* RbTlI$_{2}$ (rubidium thallium iodide) in #166: r2SCAN+rVV10 energy above hull 18 meV/atom, cohesive energy 2.72 eV/atom, density 4.97 g/cm³, formation energy with spin-orbit coupling -1.149 eV/atom